Formula & Space group & Case & Theory & Remark & Result & observed \\
\hline
C4H2N5NaO & P21/c & - & r2SCAN+rVV10 & - & distance to the convex hull 321 meV atom⁻¹; cohesive energy of the solid 5.01 eV per atom; calculated density 1.53 g/cm^3 & - \\
ScS (100) [Fm-3m] on top of CdS (10-10) [P6₃mc] & - & - & r2SCAN+rVV10 with HSE06 band edges & this method failed a lab check: a barrier's change between two metals on one substrate & n-type SBH -0.163 eV; p-type SBH 2.35 eV & - \\
ZrFeCoSi2 & I-4m2 & - & r2SCAN meta-GGA & - & unscreened plasma frequency 4.02 eV; root-mean-square Fermi velocity 4.08 ×10⁵ m/s; ρλ 13.8 ×10⁻¹⁶ Ω m²; lowest plasma frequency ω_p 3.50 eV; maximum plasma frequency 4.90 eV; ρ_0λ along the best axis 10.4 ×10⁻¹⁶ Ω m² & - \\
TaVO₄ & P2₁/c, no. 14 & - & r2SCAN+U and HSE06 & - & wavenumber of the most intense infrared band 523 cm⁻¹; I_IR of the strongest band 1331 km/mol; infrared intensity sum 9109 km/mol; highest polar longitudinal optical phonon frequency 817 cm⁻¹ & - \\
Cu₃WO₆ & Pa-3, no. 205 & - & r2SCAN+U & - & average spin moment m_s per Cu site including the moments it induces 1 Bohr magnetons & - \\
GaNbO₄ & I-4, no. 82 & - & r2SCAN+rVV10 & - & K_0 6 GPa & - \\
CaAu6Al4 & P-6m2 & - & r2SCAN meta-GGA & - & mean atomic volume 18.1 Å3/atom & - \\
La2CuSi3 & P-6m2 & - & optB88-vdW & - & density of states within about 0.2 eV of the Fermi energy 0.605 states/eV per atom & - \\
Zn₂P₂S₆ & C2/m, no. 12 & - & r2SCAN+rVV10 & - & mean Bader charge on zinc atoms 1.01 e; mean Bader charge on phosphorus atoms 1.28 e; mean Bader charge on sulfur atoms -0.76 e & - \\
Ca₄SbAsN & Cmcm, no. 63 & - & HSE06 hybrid DFT & - & theoretical band gap with SOC 0.00 eV & - \\
VPt2S4Te2 & P-1 & neutral Te-on-V antisite, 36-atom cell & HISS & - & net spin magnetization integrated over the cell 5.399 Bohr magnetons; maximum local spin moment 2.026 Bohr magnetons & - \\
Y3Os & Pnma & - & r2SCAN meta-GGA & - & shear modulus 31.1 GPa; Young's modulus 80.8 GPa; Poisson's coefficient ν 0.30; calculated density 7.06 g/cm^3; inverse volume compressibility 66.6 GPa; universal anisotropy 0.25 & - \\
BeZnSi2P4 & I-4 & Li on Zn's site, in the growth that favours it most & r2SCAN with HSE06 band edges & - & defect formation energy with E_F halfway between the VBM and CBM 0.67 eV & - \\
rutile SnO2 & P42/mnm & (110) surface & HSE06, as a correction to r2SCAN+rVV10 & - & surface ionization energy (HSE06) 9.15 eV; depth of the HSE06 conduction band edge below the vacuum level at the most stable surface 6.59 eV & SnO2 (P42/mnm): surface ionisation energy = 7.9 eV (valence band maximum relative to vacuum), surface electron affinity = 4.8 eV \\
Cs₂TmLuS₄ & P-3m1, no. 164 & - & r2SCAN+rVV10 & - & CBM effective mass 0.47 mₑ & - \\
RbYO₂ & R-3m, no. 166 & temp. 300 K & r2SCAN meta-GGA & - & cutoff frequency for 50% of the phonon heat transport in 100 nm grains 110 cm⁻¹; cutoff frequency for 90% of the phonon heat transport in 100 nm grains 277 cm⁻¹ & - \\